## CoIn3La3Si2 (P-62m)
r²SCAN results
zz component of the Si electric-field-gradient tensor in its principal axis system: -4.59 ×10²¹ V/m²
Si quadrupolar asymmetry parameter η_Q: 0.00

## Ni2PtSb6 (P-31m)
r²SCAN results
zz component of the Ni electric-field-gradient tensor in its principal axis system: 0.61 ×10²¹ V/m²
Ni quadrupolar asymmetry parameter η_Q: 0.00
absolute value of eQV_zz/h at the nickel nucleus: 2.41 MHz
highest nuclear quadrupole resonance frequency of nickel: 1.20 MHz
zz component of the Sb electric-field-gradient tensor in its principal axis system: 13.7 ×10²¹ V/m²
Sb quadrupolar asymmetry parameter η_Q: 0.56

## Y2Ru3Si (P63/mmc)
r²SCAN results
zz component of the Si electric-field-gradient tensor in its principal axis system: -2.01 ×10²¹ V/m²
Si quadrupolar asymmetry parameter η_Q: 0.00

## BaBr8K2Pu (P2/m)
r2SCAN+U results
zz component of the K electric-field-gradient tensor in its principal axis system: 1.89 ×10²¹ V/m²
K quadrupolar asymmetry parameter η_Q: 0.05
absolute value of eQV_zz/h at the potassium nucleus: 2.76 MHz
highest nuclear quadrupole resonance frequency of potassium: 1.38 MHz
zz component of the Ba electric-field-gradient tensor in its principal axis system: -13.3 ×10²¹ V/m²
Ba quadrupolar asymmetry parameter η_Q: 0.77

## OTe2Y2 (Ibam)
r2SCAN+rVV10 results
zz component of the Y electric-field-gradient tensor in its principal axis system: 9.25 ×10²¹ V/m²
Y quadrupolar asymmetry parameter η_Q: 0.40
zz component of the O electric-field-gradient tensor in its principal axis system: 0.30 ×10²¹ V/m²
O quadrupolar asymmetry parameter η_Q: 0.46
absolute value of eQV_zz/h at the oxygen nucleus: 0.184 MHz
highest nuclear quadrupole resonance frequency of oxygen: 0.053 MHz

## ordered Ba0.5Ca0.5Se (P4/nmm)
r2SCAN+rVV10 results
zz component of the Ba electric-field-gradient tensor in its principal axis system: 4.80 ×10²¹ V/m²
Ba quadrupolar asymmetry parameter η_Q: 0.00
absolute value of eQV_zz/h at the barium nucleus: 27.4 MHz
highest nuclear quadrupole resonance frequency of barium: 13.7 MHz
zz component of the Ca electric-field-gradient tensor in its principal axis system: -2.26 ×10²¹ V/m²
Ca quadrupolar asymmetry parameter η_Q: 0.00

## Ba2Si3Zn (Fmmm)
r²SCAN results
zz component of the Zn electric-field-gradient tensor in its principal axis system: 5.30 ×10²¹ V/m²
Zn quadrupolar asymmetry parameter η_Q: 0.09
absolute value of eQV_zz/h at the zinc nucleus: 15.6 MHz
highest nuclear quadrupole resonance frequency of zinc: 4.68 MHz

## Na3Cu(CO3)(PO4) (P21/m)
r2SCAN+U results
zz component of the P electric-field-gradient tensor in its principal axis system: -1.40 ×10²¹ V/m²
P quadrupolar asymmetry parameter η_Q: 0.32

## Ca5La (Amm2)
r²SCAN results
zz component of the La electric-field-gradient tensor in its principal axis system: -2.56 ×10²¹ V/m²
La quadrupolar asymmetry parameter η_Q: 0.68
absolute value of eQV_zz/h at the lanthanum nucleus: 12.8 MHz
highest nuclear quadrupole resonance frequency of lanthanum: 2.60 MHz

## AgAl4La2Si3 (P-4m2)
r²SCAN results
zz component of the La electric-field-gradient tensor in its principal axis system: -3.65 ×10²¹ V/m²
La quadrupolar asymmetry parameter η_Q: 0.23
absolute value of eQV_zz/h at the lanthanum nucleus: 18.2 MHz
highest nuclear quadrupole resonance frequency of lanthanum: 3.88 MHz
zz component of the Ag electric-field-gradient tensor in its principal axis system: -8.91 ×10²¹ V/m²
Ag quadrupolar asymmetry parameter η_Q: 0.00

## Ba2InScSe5 (Cmc2_1)
r2SCAN+rVV10 results
zz component of the Sc electric-field-gradient tensor in its principal axis system: 1.23 ×10²¹ V/m²
Sc quadrupolar asymmetry parameter η_Q: 0.13
absolute value of eQV_zz/h at the scandium nucleus: 6.55 MHz
highest nuclear quadrupole resonance frequency of scandium: 1.40 MHz
zz component of the In electric-field-gradient tensor in its principal axis system: 10.0 ×10²¹ V/m²
In quadrupolar asymmetry parameter η_Q: 0.81

## Au6Pd6Y (Immm)
r²SCAN results
zz component of the Y electric-field-gradient tensor in its principal axis system: -0.74 ×10²¹ V/m²
Y quadrupolar asymmetry parameter η_Q: 0.08

## Ti5Si (P-62m)
r²SCAN results
zz component of the Si electric-field-gradient tensor in its principal axis system: -2.39 ×10²¹ V/m²
Si quadrupolar asymmetry parameter η_Q: 0.00

## InMgNSc2 (P4/mmm)
r²SCAN results
zz component of the N electric-field-gradient tensor in its principal axis system: 1.93 ×10²¹ V/m²
N quadrupolar asymmetry parameter η_Q: 0.00
absolute value of eQV_zz/h at the nitrogen nucleus: 0.956 MHz
highest nuclear quadrupole resonance frequency of nitrogen: 0.717 MHz

## C9H18ClN (P21)
r2SCAN+rVV10 results
zz component of the N electric-field-gradient tensor in its principal axis system: -3.07 ×10²¹ V/m²
N quadrupolar asymmetry parameter η_Q: 0.04
absolute value of eQV_zz/h at the nitrogen nucleus: 1.52 MHz
highest nuclear quadrupole resonance frequency of nitrogen: 1.15 MHz
zz component of the Cl electric-field-gradient tensor in its principal axis system: 3.12 ×10²¹ V/m²
Cl quadrupolar asymmetry parameter η_Q: 0.21

## Ga3Ni2Y (P6/mmm)
r²SCAN results
zz component of the Ni electric-field-gradient tensor in its principal axis system: 2.96 ×10²¹ V/m²
Ni quadrupolar asymmetry parameter η_Q: 0.30
absolute value of eQV_zz/h at the nickel nucleus: 11.6 MHz
highest nuclear quadrupole resonance frequency of nickel: 5.88 MHz

## Cs2Cu2USe4 (C2/m)
r2SCAN+rVV10 results
zz component of the Cs electric-field-gradient tensor in its principal axis system: -9.24 ×10²¹ V/m²
Cs quadrupolar asymmetry parameter η_Q: 0.02
absolute value of eQV_zz/h at the cesium nucleus: 0.766 MHz
highest nuclear quadrupole resonance frequency of cesium: 0.164 MHz
zz component of the Cu electric-field-gradient tensor in its principal axis system: -1.45 ×10²¹ V/m²
Cu quadrupolar asymmetry parameter η_Q: 0.64

## Al4Ba2Ga3Zn (P-4m2)
r²SCAN results
zz component of the Ba electric-field-gradient tensor in its principal axis system: 3.79 ×10²¹ V/m²
Ba quadrupolar asymmetry parameter η_Q: 0.66
absolute value of eQV_zz/h at the barium nucleus: 21.6 MHz
highest nuclear quadrupole resonance frequency of barium: 11.6 MHz
zz component of the Zn electric-field-gradient tensor in its principal axis system: -5.30 ×10²¹ V/m²
Zn quadrupolar asymmetry parameter η_Q: 0.00

## Hf8InPd3 (P4/mmm)
r²SCAN results
zz component of the In electric-field-gradient tensor in its principal axis system: -5.85 ×10²¹ V/m²
In quadrupolar asymmetry parameter η_Q: 0.00
absolute value of eQV_zz/h at the indium nucleus: 109 MHz
highest nuclear quadrupole resonance frequency of indium: 18.2 MHz

## CoCrFeO4 (P4_1)
r2SCAN+U results
zz component of the Cr electric-field-gradient tensor in its principal axis system: -0.61 ×10²¹ V/m²
Cr quadrupolar asymmetry parameter η_Q: 0.74
absolute value of eQV_zz/h at the chromium nucleus: 2.21 MHz
highest nuclear quadrupole resonance frequency of chromium: 1.20 MHz

## La3N6Ti2 (I4/mmm)
r²SCAN results
zz component of the Ti electric-field-gradient tensor in its principal axis system: 6.12 ×10²¹ V/m²
Ti quadrupolar asymmetry parameter η_Q: 0.00
absolute value of eQV_zz/h at the titanium nucleus: 36.6 MHz
highest nuclear quadrupole resonance frequency of titanium: 7.84 MHz

## F6PdRh (P2_1/c)
r²SCAN results
zz component of the Rh electric-field-gradient tensor in its principal axis system: -6.94 ×10²¹ V/m²
Rh quadrupolar asymmetry parameter η_Q: 0.57

## ordered Cs0.5Rb0.5AgI2 (I222)
r2SCAN+rVV10 results
zz component of the Cs electric-field-gradient tensor in its principal axis system: 3.38 ×10²¹ V/m²
Cs quadrupolar asymmetry parameter η_Q: 0.28
absolute value of eQV_zz/h at the cesium nucleus: 0.280 MHz
highest nuclear quadrupole resonance frequency of cesium: 0.060 MHz
zz component of the Rb electric-field-gradient tensor in its principal axis system: 1.74 ×10²¹ V/m²
Rb quadrupolar asymmetry parameter η_Q: 0.70

## AlAu2CaMg (I-4m2)
r²SCAN results
zz component of the Ca electric-field-gradient tensor in its principal axis system: 1.93 ×10²¹ V/m²
Ca quadrupolar asymmetry parameter η_Q: 0.00
absolute value of eQV_zz/h at the calcium nucleus: 1.90 MHz
highest nuclear quadrupole resonance frequency of calcium: 0.407 MHz
zz component of the Mg electric-field-gradient tensor in its principal axis system: 0.26 ×10²¹ V/m²
Mg quadrupolar asymmetry parameter η_Q: 0.00